Calculated properties

| Compound | Symmetry | System | Theory | Remark | Result |
|---|---|---|---|---|---|
| Ba2ScSbO6 | Fm-3m | N on O's site | r²SCAN with HSE06 band edges | - | number of unpaired electrons (q = +1) 2; number of unpaired electrons (q = 0) 1; number of unpaired electrons (q = -1) 0.00 |
| tetragonal Y₂CaF₈ | P4/mmm | - | r2SCAN | - | electron mass m* in the basal (ab) plane 1.9 m0; electron effective mass along c 4.7 m0 |
| orthorhombic ZrInCoSe₃ | Cmcm | - | r²SCAN shifted to the HSE06 gap | - | calculated energy difference ΔE (absorption onset minus band gap) 0.22 eV; direct absorption onset at α = 10 μm⁻¹ 1.49 eV; coefficient of direct absorption for 589 nm light 31 per μm; ideal solar cell efficiency for a 0.5 μm thick absorber with direct absorption only 20.3 % |
| hexagonal Sn₄Mg₆Ba | P6̄m2 | - | r2SCAN | - | plasma frequency ωp 3.06 eV; r.m.s. Fermi speed 6.64 ×10⁵ m/s; bulk resistivity × electron mean free path 36.1 ×10⁻¹⁶ Ω m²; minimum plasma frequency 1.61 eV; largest principal value of ωp 3.57 eV; ρ × λ (best axis) 26.8 ×10⁻¹⁶ Ω m² |
| tetragonal ordered Li₃Sb₀.₅As₀.₅ | P4/nmm | 2:2 superlattice | PBEsol | doubtful | me* 0.39 m0 |
| monoclinic ordered MgHf₀.₅Zr₀.₅ | P2₁/m | - | r2SCAN | - | density of states at the Fermi level 0.71 per eV per atom |
| A15 Ta₃Ge | Pm3̄n | - | PBEsol | - | shear modulus of elasticity 68 GPa; Young's modulus 183 GPa |
| Sr2IrO4 | I41/acd | - | r2SCAN | - | 5d orbital population per Ir atom (occupied states) 6.7; occupied Ir 5d band center relative to the Fermi level -3.70 eV; 2p orbital population per O atom (occupied states) 5.1; occupied O 2p band center relative to the Fermi level -3.87 eV |
| rhombohedral LuAlB₂O₆ | R3̄ | - | r²SCAN shifted to the HSE06 gap | - | refractive index perpendicular to the c axis at 589 nm 1.78; real part of the refractive index for E ∥ c at 589 nm 1.73 |
| monoclinic TiZr₂Te₆ | C2/m | - | HSE06+D3(BJ) | - | calculated energy band gap 0.0 eV |
| rhombohedral NaTmS₂(101̄4) on a tetragonal Cu₂ZnSnSe₄(001) substrate | - | - | r²SCAN+rVV10 with HSE06 band edges | 4f levels left out | valence band offset Ev(NaTmS₂) − Ev(Cu₂ZnSnSe₄) -1.28 eV; conduction band offset Ec(NaTmS₂) − Ec(Cu₂ZnSnSe₄) 1.12 eV |
| TaSeS | P2/m | on the lattice of PtSeS | r²SCAN+rVV10 | - | lowest optical phonon frequency at Γ (imaginary shown as negative) 34.59 cm^-1 |
| Ni12AlB5 | Immm | - | r2SCAN | - | imaginary dielectric function ε2 (interband only) at 3 eV 9.8; imaginary dielectric function ε2 (interband only) at 5 eV 7.2 |
| orthorhombic Cu₂SrGeSe₄ | Ama2 | V_Cu, under the most favorable growth conditions for the defect | r²SCAN with HSE06 band edges | - | defect formation energy ΔHD,q (q = 0, EF = EV) 0.74 eV; defect formation energy ΔHD,q (q = -1, EF = EV) 0.83 eV |
| orthorhombic Ni₅YB₂ | Immm | Zr_Y, sublattice concentration 1/4 | vdW-DF3-opt1 | - | substitution energy 0.0 eV |
| Po₂Bi₂S | - | sheet, 2L, parallel, top-layer Po over bottom-layer Bi | HSE12 | - | E_vac − E_VBM 5.2 eV |